Computed values

Crystal; Space group; Functional; Result
AgNiO4Pd; No. 74; DFT-r2SCAN; "Curie temperature 81 K; mean field temperature 99 K; Curie Weiss temperature 99 K; magnon bandwidth 81 meV"
RbTl2CrBr6; R-3; r²SCAN+U+rVV10; "Curie temperature 4.6 K; mean field temperature 6.1 K; Curie Weiss temperature 6.1 K; magnon bandwidth 1.9 meV; spin wave stiffness 9.2 meV Å²; exchange stiffness 0.03 pJ/m"
BMnO4Sr; No. 62; r²SCAN+U; "Curie temperature 18 K; mean field temperature 90 K; Curie Weiss temperature 90 K; magnon bandwidth 25 meV; spin wave stiffness 5.5 meV Å²; exchange stiffness 0.11 pJ/m"
Ti6Fe5Ir; Cmmm; DFT-r2SCAN; "Curie temperature 607 K; mean field temperature 723 K; Curie Weiss temperature 706 K"
Sc2Sn; Cmcm; DFT-r2SCAN; "Curie temperature 18 K; mean field temperature 26 K; Curie Weiss temperature 26 K; magnon bandwidth 135 meV"